Rh2AgCu3 (P4/mmm) by DFT-PBEsol => unit-cell volume 78.30 Å³, number of formula units Z 1
cubic sodium tetrahydroborate (F-43m) by WC => volume of the conventional unit cell 213.7 Å³, number of formula units Z 4
wurtzite beryllia by DFT-PBEsol => unit-cell volume 27.56 Å³, number of formula units Z 2
CaZr2Ni9 (R-3m) by DFT (r2SCAN) => unit-cell volume (hexagonal axes) 482.4 Å³, number of formula units Z 3
Ti3WMo2B4 (Amm2) by DFT (r2SCAN) => conventional cell volume (20 atoms) 226.0 Å³, volume per atom 11.30 Å³
ZrPtRuZn (F-43m) by HSEsol => cell volume 244.8 Å³, number of atoms in the cell 16
YSnI (Pmmn) by r2SCAN+rVV10 => volume of the conventional unit cell (6 atoms) 227.2 Å³
PdSi2 (I4/mmm) by PET-MAD-S 1.6 (machine-learned potential) (remark: doubtful: it relaxed to a cell whose proportions differ from the given one's by over 8%) => conventional cell volume 85.83 Å³, number of formula units Z 2
VWRuC (P-6m2) by SCAN => unit cell volume (8 atoms) 95.82 Å³
V5InBC (Imm2) by hybrid DFT (HSE06) => conventional cell volume 195.5 Å³, number of atoms in the cell 16
Sc2InGaO6 (P-3m1) by DFT (r2SCAN) => volume of the conventional unit cell (10 atoms) 122.8 Å³
Sc2RePt3Si4 (P-4m2) by DFT (r2SCAN) => unit cell volume (Z = 1) 163.7 Å³
LuNi4In (F-43m) by DFT (r2SCAN) => unit-cell volume (Z = 4) 331.7 Å³, volume per atom 13.82 Å³
PtNi3Si2 (P4mm) by MACE-MPA-0 (machine-learned potential) => volume of the conventional unit cell 73.34 Å³, number of formula units Z 1, volume per atom 12.22 Å³
Nb5Mo2Re (P4/mmm) by DFT-PBE => volume of the unit cell (8 atoms) 136.0 Å³
Laves phase CsBi2 by WC => conventional cell volume 896.8 Å³, number of formula units Z 8
lithium bismuthide (P6_3/m) by DFT (r2SCAN) => volume of the unit cell (8 atoms) 217.3 Å³
BaAgAuSiSe4 (C2) by PET-OMat-S (machine-learned potential) => conventional cell volume (16 atoms) 447.6 Å³
aluminum selenate (R-3) by DFT (r2SCAN) => volume of the unit cell (hexagonal axes) 1332 Å³, number of atoms in the cell 102, volume per atom 13.06 Å³
CCl2F3I (Cmce) by rVV10 => cell volume V (56 atoms) 1162 Å³
ScAu2Ga (Fm-3m) by DFT (r2SCAN) => unit cell volume (Z = 4) 283.0 Å³
LaRuSbO6 (P312) by optPBE-vdW => volume of the unit cell (9 atoms) 128.1 Å³, volume per atom 14.24 Å³
NpCl4F (I4/m) by r2SCAN+rVV10 => volume of the conventional unit cell (12 atoms) 325.0 Å³
Ca3Ga2P4 (C2/c) by hybrid DFT (HSE06) => unit cell volume 804.5 Å³, number of atoms in the cell 36
MgAg2In2 (Pmmn) by DFT (r2SCAN) => unit cell volume (Z = 2) 214.2 Å³
LaTiP2 (R-3m) by DFT (r2SCAN) => unit cell volume (hexagonal axes, Z = 3) 248.2 Å³
BaScZn (P4/mmm) by DFT (LDA) => unit cell volume 159.6 Å³, number of atoms in the cell 6
YTiSi (P4/nmm) by DFT (r2SCAN) => unit cell volume (6 atoms) 123.6 Å³
Sc3RuAg2 (P4/mmm) by DFT (r2SCAN) => unit-cell volume (Z = 1) 112.0 Å³, volume per atom 18.67 Å³
CuAuNiSn2 (P3m1) by PET-OMat-S (machine-learned potential) => cell volume V 90.38 Å³, number of atoms in the cell 5
4Hb-TaSe2 (P63/mmc) by rev-vdW-DF2 => cell volume V 260.3 Å³, number of formula units Z 4
Sn (Pm-3m) by r2SCAN+rVV10 => volume of the conventional unit cell 28.06 Å³, number of atoms in the cell 1